compound, space group, system, method, remark, result
Ba₃CrNb₂O₉, "P3̄m1, #164", at 600 K, r²SCAN+U, -, cubic forces at classical thermal displacements percent of harmonic 20; four phonon percent of heat carrying phonons scattering 7; tunnelling percent of conductivity 13
C18H12N6NiS4, P-1, -, r²SCAN+rVV10, -, shear modulus 5.6 GPa; Young's modulus 15.1 GPa; Poisson ratio 0.34; density 1.66 g/cm³; hydrostatic bulk modulus 15.2 GPa; universal anisotropy index 3.3
CsLuS₂, "P6₃/mmc, #194", -, r²SCAN+rVV10, without LO-TO splitting, highest zone-center phonon 294 cm-1
NaOsO₃, "R3̄c, #167", -, PBEsol+SOC, -, magnetic moment 0.00 μB/atom
C16H32Cl2Ga2N2O2, P-1, -, r²SCAN+rVV10, -, hole mass (along b) 4.7 m_e; hole mass (at 11° from the normal to the ab plane) 46 m_e
BaRhAsO₆, "P312, #149", at 600 K, r2SCAN, -, lattice thermal conductivity within one 100 nm grain (a) 3.6 W/(m K); lattice thermal conductivity within one 100 nm grain (b) 3.6 W/(m K); lattice thermal conductivity within one 100 nm grain (c) 1.5 W/(m K)
Sn₂WMoS₈, "P3m1, #156", -, optB88-vdW, -, calculated band gap 0.00 eV
LaNi₂ (111)/GaSe (0001) (P6₃/mmc) junction, -, -, r²SCAN+rVV10, this method failed a lab check: work of separation, work of separation 1.32 J/m²
CaZrAl₄, "F4̄3m, #216", -, r2SCAN, -, states at the Fermi level per eV per atom of its element (Ca 3d) 0.47; states at the Fermi level per eV per atom of its element (Zr 4d) 1.97; states at the Fermi level per eV per atom of its element (Al 3p) 0.31
Ca3Hg2In, P4/mmm, -, r2SCAN, -, field gradient Vzz (In) -5.09 ×10²¹ V/m²; field gradient's asymmetry (In) 0.00; quadrupole coupling size (In) 95.1 MHz; highest NQR line (In) 15.8 MHz
Mg₁₅Ag, "P6̄m2, #187", -, r2SCAN, -, states at the Fermi level 0.35 per eV per atom
SrCaAu4Zn2, R-3m, -, r2SCAN, -, interband ε2 (3 eV) 4.3; interband ε2 (5 eV) 5.0